Simulation summary

Formula	Space group	Method	Result
FePd4Au3	No. 123	DFT-r2SCAN	unscreened free-carrier plasma energy ħω_p 5.70 eV; lowest bare plasma energy over all polarisations 5.18 eV; plasmonic figure of merit −ε′/ε″ at 633 nm 0.56; solar absorptance αs (opaque) 33 %; daylight transmittance of a 10 nm film 27 %; hyperbolic window width 0.00 eV
bismuth-II	-	r2SCAN+rVV10	unscreened free-carrier plasma energy ħω_p 9.02 eV; lowest bare plasma energy over all polarisations 7.26 eV; lowest volume plasmon energy Ep 14.91 eV; plasmonic figure of merit −ε′/ε″ at 633 nm 1.2; solar absorptance αs (opaque) 19 %; daylight transmittance of a 10 nm film 21 %